First-principles data

Q: What does r2SCAN give for the (01-12) surface of Er4Pt3 [R-3m]?
A: The vacuum work function is 3.0 eV.

Task: estimate the rSCAN result for a 2D form of NbSSe (parallel bilayer, Se-on-S stacking) (remark: doubtful).
Answer: vacuum work function 6.1 eV